Computed values

* hexagonal MoO3 (molybdenum trioxide) (space group P6_3/m, hexagonal), 600 K: DFT (r2SCAN) 50% thermal conductivity accumulation frequency at 100 nm grain size 87 cm-1, 90% thermal conductivity accumulation frequency at 100 nm grain size 660 cm-1
* orthorhombic Ho3GaS6 (space group Cmc2_1, orthorhombic), 600 K: DFT (r2SCAN) 50% thermal conductivity accumulation frequency at 100 nm grain size 43 cm-1, 90% thermal conductivity accumulation frequency at 100 nm grain size 109 cm-1
* triclinic Na4GeO4 (sodium orthogermanate) (space group P-1, triclinic), 600 K: DFT (r2SCAN) 50% thermal conductivity accumulation frequency at 100 nm grain size 69 cm-1, 90% thermal conductivity accumulation frequency at 100 nm grain size 195 cm-1
* hexagonal La3CuGeSe7 (space group P6_3, hexagonal), 300 K: r²SCAN+rVV10 50% thermal conductivity accumulation frequency at 100 nm grain size 37 cm-1, 90% thermal conductivity accumulation frequency at 100 nm grain size 94 cm-1
* wadeite-type Rb2TiSi3O9, 600 K: DFT (r2SCAN) 50% thermal conductivity accumulation frequency at 100 nm grain size 107 cm-1, 90% thermal conductivity accumulation frequency at 100 nm grain size 475 cm-1
* CaMoSbO6 (space group C2/c), at 600 K: r²SCAN+U 50% thermal conductivity accumulation frequency at 100 nm grain size 71 cm-1, 90% thermal conductivity accumulation frequency at 100 nm grain size 281 cm-1
* open-framework silicon (Si24), 600 K: DFT (r2SCAN) 50% thermal conductivity accumulation frequency at 100 nm grain size 128 cm-1, 90% thermal conductivity accumulation frequency at 100 nm grain size 249 cm-1
* monoclinic LiSr2Be(B2O5)(BO3) (space group P2_1/c, monoclinic), 300 K: DFT (r2SCAN) 50% thermal conductivity accumulation frequency at 100 nm grain size 46 cm-1, 90% thermal conductivity accumulation frequency at 100 nm grain size 259 cm-1